Simulation summary

Formula & Symmetry & Theory & Remark & Result \\
\hline
CsNa2Cl3 & P-3m1, No. 164 & PBEsol & - & unit cell volume 163.4 Å³; number of atoms in the cell 6 \\
AlSbO3S & P-1 & r2SCAN+rVV10 & - & cell volume V (48 atoms) 729.6 Å³ \\
ordered Ta0.5Nb0.5Si & R-3m, No. 166 & PBE & - & unit cell volume (hexagonal axes, 12 atoms) 205.4 Å³; volume per atom 17.11 Å³ \\
TiW2Mn & P4/nmm, No. 129 & r2SCAN & - & unit cell volume 116.2 Å³; number of atoms in the cell 8; volume per atom 14.53 Å³ \\
ordered LaBr2.5Cl0.5 & Pm, No. 6 & r2SCAN+rVV10 & - & unit cell volume 241.2 Å³; number of atoms in the cell 8 \\
BaPdNiZn & R3m, No. 160 & r2SCAN+rVV10 & - & unit cell volume (hexagonal axes) 262.6 Å³; number of atoms in the cell 12 \\
CoAsO3 & R3c, No. 161 & MACE-MPA-0 (machine-learned potential) & doubtful: it relaxed to a cell whose proportions differ from the given one's by over 8% & volume of the unit cell (hexagonal axes, Z = 6) 414.2 Å³ \\
MgHfAs2 & R-3m, No. 166 & HSE06 & - & unit-cell volume (hexagonal axes) 246.5 Å³; number of atoms in the cell 12 \\
CaCo(PO4)2 & C2/m, No. 12 & r2SCAN+U & - & unit cell volume (Z = 2) 287.8 Å³ \\
hafnium indium carbide (Hf2InC) & R-3m, No. 166 & PET-MAD-S 1.6 (machine-learned potential) & - & unit cell volume (hexagonal axes, 12 atoms) 209.1 Å³; volume per atom 17.43 Å³ \\
Cu4FeAl3O8 & R-3m, No. 166 & r2SCAN+U & - & conventional cell volume (hexagonal axes) 495.4 Å³; number of formula units Z 3 \\
CsCl-type yttrium antimonide & Pm-3m, No. 221 & r2SCAN+rVV10 & - & volume of the conventional unit cell (2 atoms) 54.24 Å³; volume per atom 27.12 Å³ \\
BeLa2As2Te & P-6m2, No. 187 & PW91 & - & unit cell volume (6 atoms) 203.7 Å³ \\
D024 TiNi3 & - & MEAM (force field) & - & unit cell volume (Z = 4) 192.3 Å³ \\
FeRh4AgGa2 & P4/mmm & PET-OMat-S (machine-learned potential) & - & unit cell volume 114.7 Å³; number of formula units Z 1; volume per atom 14.34 Å³ \\
RbAlTaO3F3 & I212121, No. 24 & r2SCAN & - & unit cell volume 521.6 Å³; number of atoms in the cell 36 \\